Computed values

With r²SCAN+rVV10, we obtain for K2PS5 (P-1) a bulk modulus of 18 GPa.